crystal & space group & method & Froehlich coupling parameter of the electron polaron & conduction-band polaron binding energy [meV] & polaron effective mass m*$_p$ (electron) [m0] & Fröhlich polaron coupling constant for holes & polaronic binding energy of a hole [meV] & polaron-renormalized hole effective mass [m0] \\
\hline
CaSn$_3$S$_4$ & Pm & r²SCAN+rVV10 and r²SCAN & 0.554 & 16 & 0.25 & 0.555 & 15 & 0.23 \\